First-principles data

According to DFT (r2SCAN), IrPd3Ti8 (space group P4/mmm, No. 123) has an enthalpy of formation of -0.53 eV per atom.
At the r2SCAN+rVV10 level, Au2Ca6Cs2PbSb3 (space group I4mm, No. 107) shows a cell volume per atom of 32.9 Å^3/atom.
According to DFT (r2SCAN), AsGa2N (space group R3m, No. 160) (at 3 GPa) (remark: doubtful: two programs disagree under PBEsol) has a ρλ product along [001] of 109.5 10⁻¹⁶ Ω m².
According to DFT (r2SCAN), a neutral Na antisite on the Be site in BeNaP (space group P6_3/mmc, No. 194) (cell size N_atoms = 54) has an average displacement of first-nearest-neighbor atoms away from the defect site of 0.185 Å and a largest displacement magnitude among host-lattice atoms of 0.324 Å.
According to r2SCAN shifted to the HSE06 gap, Ba2O6OsY (space group Fm-3m, No. 225) has a static refractive index n(0) of 2.21, an electronic part of the relative permittivity (ε_el) of 4.88, an index of refraction at 589 nm of 2.37, an optical absorption edge at 1 μm⁻¹ (direct transitions only) of 2.79 eV, a computed optical absorption onset relative to E_g of 0.89 eV and an optical absorption edge at 10 μm⁻¹ (direct transitions only) of 2.88 eV.
At the r2SCAN with HSE06 band edges level, an Y-for-Ca substitution in ordered Sr0.5Ca0.5F2 (space group R-3m, No. 166) (growth conditions giving the lowest defect formation energy) (remark: further charges may be stable) shows a defect formation energy ΔH_D,q (q = +1, E_F = E_V) of -7.33 eV.
According to r2SCAN+U, Ca2MnO6Rh (space group P2_1/m, No. 11) (at a temperature of 300 K) has a percentage ratio of third-order to harmonic forces under classical thermal sampling of 16, a four-phonon percentage of the total scattering rate of heat-carrying phonons of 8 and a coherences' conductivity κ_C as a percentage of total lattice thermal conductivity of 8.
At the mBEEF level, ordered Mg0.6Hg0.2Zn0.2S (space group R3m, No. 160) (in the Cd3HgZnS5 lattice) shows a computed smallest valence-to-conduction band gap at the same k-point of 1.641 eV.
According to DFT (r2SCAN), CoSbTe (space group Pmn2_1, No. 31) has an average Co Bader charge of -0.05 e, an average Sb Bader charge of 0.24 e and an average Te Bader charge of -0.19 e.
According to DFT (r2SCAN), Sc3Au4Zn2 (space group Amm2) has a CIE L* of 80, an a* of 0.00, a colour coordinate b* of 6 and a C* value in CIELAB color space of 6.
At the PBEsol+D3 level, zinc metasilicate (space group R32, No. 155) ((0001) biaxial strain, ε = -0.5%) shows a computed smallest valence-to-conduction band gap at the same k-point of 3.650 eV.
According to DFT-PBEsol, a neutral Cu vacancy in CuLi5O4 (space group C2/m, No. 12) (cell size N_atoms = 40) has a total magnetic moment per cell of 3 μ_B and a largest local spin magnetic moment μ_spin of 0.545 μ_B.
According to DFT (r2SCAN), calcium zirconium trioxide (space group R-3, No. 148) has a root-mean-square displacement of calcium along the c axis at 298 K of 0.079 Å, a Ca RMS displacement ⊥ c at 298 K of 0.079 Å, a root-mean-square displacement of zirconium along the c axis at 298 K of 0.069 Å, a Zr RMS displacement ⊥ c at 298 K of 0.061 Å, a root-mean-square displacement of oxygen along the c axis at 298 K of 0.083 Å and an O RMS displacement ⊥ c at 298 K of 0.080 Å.
According to DFT (r2SCAN), HfZr3Pt2 (space group P4mm) has a N(E_F) including spin-orbit coupling of 0.48 per eV per atom and a cohesive energy including spin-orbit coupling of 6.29 eV per atom.
At the hybrid DFT (HSE06) level, Bi2S2Te (space group I4/mmm, No. 139) shows a density of states within about 0.2 eV of the Fermi energy of 0.254 states/eV per atom.
According to DFT (r2SCAN), GaLaNPd (space group P4/nmm, No. 129) has an electric field gradient V_zz at La of -5.67 ×10²¹ V/m², an asymmetry parameter of the electric field gradient at La of 0.00, a La quadrupolar coupling constant C_Q (absolute value) of 28.2 MHz, a position of the highest-frequency peak in the lanthanum NQR spectrum of 6.05 MHz, an electric field gradient V_zz at Ga of -8.29 ×10²¹ V/m² and an asymmetry parameter of the electric field gradient at Ga of 0.00.
At the r2SCAN+SOC level, AgCaLaPd (space group Pm, No. 6) shows a cell volume per atom of 26.1 Å^3/atom.
At the DFT (r2SCAN) level, ordered Hf0.5Zr0.5NiCuIn (space group P-4m2, No. 115) shows a bulk modulus B_0 of 145 GPa.
According to DFT-PBEsol, a neutral Zn vacancy in BiSbSrZn (space group C2/m, No. 12) (32-atom simulation cell, with respect to the elemental phases) has an E_form of 0.37 eV.
At the PET-OMat-S (machine-learned potential) level, W2IrRh (space group Pmm2) (remark: without LO-TO splitting) shows a top zone-centre optical mode of 203 1/cm.
At the DFT (r2SCAN) level, BiInZn (space group Cm, No. 8) (remark: doubtful: it relaxed to a cell whose proportions differ from the given one's by over 8%) shows a density of states within about 0.2 eV of the Fermi energy of 0.396 states/eV per atom.
At the DFT (r2SCAN) level, Tl2Au4S3 (space group Pmmn) shows an occupation n_6s per Tl atom of 1.9, an occupied Tl 6s band centre relative to the VBM of -4.71 eV, an occupation n_6p per Tl atom of 1.1, an occupation n_5d per Au atom of 9.5, an occupied Au 5d band centre relative to the VBM of -3.51 eV and an occupation n_3p per S atom of 4.6.
At the hybrid DFT (HSE06) level, Zn2BiS (space group R-3m) shows an enthalpy of formation of -0.23 eV per atom.
According to DFT (r2SCAN), calcite-type scandium orthoborate (space group R-3c, No. 167) has an enthalpy of formation of -3.27 eV per atom.